Simulation summary

According to DFT (r2SCAN), cubic BN (F-43m, no. 216) has a harmonic mean of the directional hole effective masses of 0.503 m_e.

At the PBE+D3 level, antifluorite Na2O (at 5 GPa) (remark: doubtful) shows a harmonic mean of the directional hole effective masses of 1.347 m_e.

According to DFT (LDA), trigonal MgZnSe2 (P3m1, no. 156) has a harmonic mean of the directional hole effective masses of 0.328 m_e.

At the DFT (r2SCAN) level, RbICl2 (R-3m) shows a harmonic mean of the directional hole effective masses of 1.352 m_e.